DFT results

the study of adsorption in BEEF-vdW (on RPBE's structures) run on Cs2Co3S4 (Ibam), (001) surface finished: Bayesian error estimate σ for the adsorption energy of hydrogen (BEEF-vdW) = 0.27 eV